Within PET-MAD-S 1.6+D3(BJ) (machine-learned potential), Na3YCl6 in R-3 is found to have a bulk modulus of 24 GPa.
Ir5MnV4 in P4/mmm, #123 was studied in PBEsol+DMFT, where its calculated band gap equals 0.00 eV.
Within DFT (PBEsol), LaOsSbO6 in P312 is found to have a net moment of 0.22 μB per atom.
C2As2F12N2Te4 in P21/c, #14 was studied in r²SCAN0, where its calculated smallest direct gap equals 2.988 eV.